Computed values

At the r²SCAN level, PtCu₄ (I4/m) shows a cell volume of 123.3 Å³ and a number of formula units Z of 2.

According to PET-OMAD-S (machine-learned potential), Ga₄TeSeS₂ (Fmm2) has a cell volume of 724.7 Å³ and a number of atoms in the cell of 32.

At the HSE level, cubic KTaO₃ shows a cell volume of 63.34 Å³ and a number of atoms in the cell of 5.

According to r²SCAN, Ca₂Rh₂GaSn₃ (Cm) has a cell volume (Z = 2) of 342.4 Å³ and a volume per atom of 21.40 Å³.

According to r²SCAN, NiSi₂ (Fm3̄m) has a cell volume (12 atoms) of 156.4 Å³.

At the r²SCAN level, HfNb₂Mn₃ (P4/mmm) shows a cell volume of 87.72 Å³ and a number of atoms in the cell of 6.

At the SevenNet-l3i5+D3(BJ) (machine-learned potential) level, CdHg₂Se₃ (Cc) shows a cell volume (24 atoms) of 704.6 Å³.

At the r²SCAN level, Tl₂HfS₃ (P2₁/m) shows a cell volume (Z = 2) of 311.4 Å³.

According to r²SCAN, GeSiO4 (Pc) has a cell volume (12 atoms) of 184.9 Å³.

At the GGA-PBEsol level, WGeSi (Ibam) shows a cell volume (Z = 8) of 340.1 Å³.

At the r²SCAN level, GdMnFeSi₂ (I4̄m2) shows a cell volume of 161.6 Å³ and a number of atoms in the cell of 10.

At the r²SCAN level, Cu₂Au₄AlSb (R3̄m) shows a cell volume (hexagonal axes, Z = 3) of 411.8 Å³.

According to r²SCAN, Bi₃AsS₃ (P2₁/m) has a cell volume of 392.7 Å³ and a number of atoms in the cell of 14.

At the AM05 level, BaPdS₂O₆ (C2/c) shows a cell volume of 645.7 Å³ and a number of atoms in the cell of 40.

According to PET-OMat-S (machine-learned potential), MnFeCo₆ (Pmmm) has a cell volume (8 atoms) of 82.72 Å³.

At the r2SCAN+rVV10 level, AgMg₂ZnGaTe₅ (C222₁) shows a cell volume (Z = 4) of 1238 Å³ and a volume per atom of 30.96 Å³.

According to r²SCAN, Be₃HgTeS₃ (R3m) has a cell volume (hexagonal axes) of 456.9 Å³ and a number of atoms in the cell of 24.

According to HSE06+D3(BJ), P (P-3m1) (remark: doubtful: it relaxed to a cell whose proportions differ from the given one's by over 8%) has a cell volume of 35.52 Å³, a number of atoms in the cell of 2 and a volume per atom of 17.76 Å³.

According to r²SCAN, Ba2Cu(AsO4)2 (C2/m) has a cell volume (26 atoms) of 449.0 Å³ and a volume per atom of 17.27 Å³.

At the PET-OMat-S (machine-learned potential) level, LaZnRhGe₂ (I4̄m2) shows a cell volume (Z = 2) of 192.6 Å³.

According to r²SCAN, Sc₄AsSe₃ (I4/mmm) has a cell volume of 326.7 Å³ and a number of atoms in the cell of 16.

According to MACE-MPA-0 (machine-learned potential), MgYNO (Pmc21) has a cell volume of 116.3 Å³ and a number of atoms in the cell of 8.

At the MACE-MPA-0 (machine-learned potential) level, KRu₂S₆ (Fd3̄m) shows a cell volume (72 atoms) of 1602 Å³.

At the PET-OMAD-S (machine-learned potential) level, MoN (P6₃/mmc) shows a cell volume (8 atoms) of 78.51 Å³ and a volume per atom of 9.813 Å³.

At the r²SCAN level, orthorhombic PtGe shows a cell volume (Z = 4) of 131.3 Å³.

At the r2SCAN+rVV10 level, LaAgSe2 (Pm) shows a cell volume of 102.4 Å³ and a number of atoms in the cell of 4.

At the HSE level, ordered BeBr₀.₅Cl₁.₅ (Pc) shows a cell volume (12 atoms) of 274.6 Å³.

According to GGA-PBE, ordered AlP₀.₅Sb₀.₅ (P3m1) has a cell volume of 100.9 Å³ and a number of atoms in the cell of 4.

According to r2SCANh, orthorhombic Bi₂WO₆ (Pca2₁) has a cell volume (Z = 4) of 497.5 Å³.

At the r²SCAN level, LiH4Cl5 (I-4) shows a cell volume (20 atoms) of 387.8 Å³.

According to PET-OMat-S (machine-learned potential), Sn₃Ge₂Si₇ (Cm) has a cell volume of 582.1 Å³ and a number of atoms in the cell of 24.

At the r²SCAN level, SmTb(PO₄)₂ (I4̄m2) shows a cell volume of 296.6 Å³ and a number of formula units Z of 2.